Ca3Pd7As4 (C2/m) / DFT-r2SCAN / unit cell volume (28 atoms) 505.7 Å³
O (Cmcm) / r²SCAN+D3(BJ) / unit cell volume 90.35 Å³ / number of atoms in the cell 8
Fe5Co4Ga (P4/mmm) / DFT-r2SCAN / unit cell volume 117.3 Å³ / number of atoms in the cell 10
ZrPt2Se4Te2 (Cm) / rVV10 / unit cell volume (18 atoms) 453.3 Å³ / volume per atom 25.18 Å³
Sc3Zr3Ru3Cu2Pt (Imm2) / DFT-PBEsol / unit cell volume 401.3 Å³ / number of formula units Z 2 / volume per atom 16.72 Å³
MnAl (Pm-3m) / DFT-PBE / unit cell volume 25.77 Å³ / number of atoms in the cell 2
Sc4B3C4 (Cmmm) / DFT-r2SCAN / unit cell volume (Z = 2) 248.2 Å³
V3MoN4 (P-6m2) / DFT-PBEsol / unit cell volume 70.05 Å³ / number of formula units Z 1 / volume per atom 8.757 Å³
RuCo2CuRh2Al6 (Pmm2) / r²SCAN+rVV10 / unit cell volume 149.9 Å³ / number of formula units Z 1
InAsS4 (I-4) / r²SCAN+rVV10 / unit cell volume 303.5 Å³ / number of atoms in the cell 12
Be9Te6Se2Br2 (Cmm2) / r²SCAN+rVV10 / unit cell volume 1640 Å³ / number of atoms in the cell 76
Rb2NbSeBrCl4 (I4mm) / DFT-r2SCAN / unit cell volume (Z = 2) 545.8 Å³
SrTaIr (P4/nmm) / HSE12s / unit cell volume (Z = 2) 155.3 Å³
Nb2WSi3C6 (P3m1) / DFT-r2SCAN / unit cell volume (Z = 1) 144.0 Å³
TaVN2 (P-6) / PET-OMat-S (machine-learned potential) / unit cell volume (Z = 3) 126.2 Å³
ZrAg2In (F-43m) / DFT (LDA) / unit cell volume (Z = 4) 292.1 Å³
Ca3Au4Ga4 (Immm) / DFT-r2SCAN / unit cell volume (Z = 2) 453.4 Å³
Ti2B2C (Cmcm) / DFT-r2SCAN / unit cell volume (Z = 4) 175.8 Å³ / volume per atom 8.790 Å³
SnGeSTe (R3m) / rev-vdW-DF2 / unit cell volume (hexagonal axes) 315.9 Å³ / number of formula units Z 3
CaOBr (C2/m) / HSE06+D3 / unit cell volume (12 atoms) 264.3 Å³
Hf2RhPd3 (P4mm) / PET-MAD-S 1.6 (machine-learned potential) / unit cell volume (6 atoms) 99.44 Å³ / volume per atom 16.57 Å³
Cd5STe4 (C2/m) / DFT-PBEsol / unit cell volume 509.3 Å³ / number of formula units Z 2
Ga4PAs3 (P-4m2) / PET-MAD-S 1.6 (machine-learned potential) / unit cell volume 177.2 Å³ / number of formula units Z 1 / volume per atom 22.15 Å³
Sr2ZrTiO6 (I4/m) / PW91 / unit cell volume (20 atoms) 263.8 Å³
CaAuAgGe2 (F222) / vdW-DF2 / unit cell volume (Z = 4) 470.5 Å³
In2Ga3P5 (R3m) / PET-OMat-S (machine-learned potential) / unit cell volume (hexagonal axes) 692.0 Å³ / number of formula units Z 3
BC2N (Pmm2) / DFT-PBEsol / unit cell volume 23.32 Å³ / number of formula units Z 1
Zn3Ge3N4 (Pc) / DFT-r2SCAN / unit cell volume 1022 Å³ / number of formula units Z 8
Pt3Al (Pm-3m) / DFT-r2SCAN / unit cell volume (4 atoms) 58.80 Å³
CaThI6 (P-31c) / r²SCAN+rVV10 / unit cell volume 715.0 Å³ / number of formula units Z 2
FrEuSiS4 (P2_12_12_1) / r²SCAN+rVV10 / unit cell volume (28 atoms) 784.3 Å³
TlPb3Se3S (Pm-3m) / DFT-r2SCAN / unit cell volume 226.3 Å³ / number of atoms in the cell 8 / volume per atom 28.29 Å³